Task: estimate the optB88-vdW result for Hf3Te5Se in R3.
Answer: conventional cell volume (hexagonal axes, 27 atoms) 835.1 Å³ and volume per atom 30.93 Å³

Task: estimate the DFT (PBEsol) result for Ge6SSe3Te2 in P3m1.
Answer: conventional cell volume 272.0 Å³, number of atoms in the cell 12 and volume per atom 22.66 Å³

Q: What does SCAN give for orthorhombic Cr2RhO6 in Cmmm?
A: The conventional cell volume is 350.3 Å³ and the number of formula units Z is 4.

Q: What does r2SCAN meta-GGA give for CsCuPo in P4/nmm?
A: The conventional cell volume (Z = 2) is 208.1 Å³.